## MnHg2Ga2 (space group Fmmm)
MACE-MPA-0 (machine-learned potential) results
remark: not the ground state
unit cell volume (20 atoms): 434.2 Å³

## NiGe2 (space group Pnnm)
HISS results
unit cell volume: 89.68 Å³
number of atoms in the cell: 6
volume per atom: 14.95 Å³

## HfZrC2 (space group P4/mmm)
DFT-LDA results
unit cell volume: 48.83 Å³
number of formula units Z: 1
volume per atom: 12.21 Å³

## Zr2Ti3SiSb3 (space group P6_3/mcm)
r2SCAN+rVV10 results
unit cell volume: 341.6 Å³
number of formula units Z: 2
volume per atom: 18.98 Å³

## HfPt6Al (space group Amm2)
r²SCAN results
unit cell volume: 740.2 Å³
number of formula units Z: 6

## LuRhO3 (space group Pca2_1)
r²SCAN results
unit cell volume (20 atoms): 231.8 Å³

## LiInS2 (lithium thioindate) (space group Cm)
r²SCAN results
unit cell volume (32 atoms): 729.0 Å³

## Ga3TeSe2 (space group C2/m)
HSE06+D3 results
unit cell volume: 653.3 Å³
number of formula units Z: 4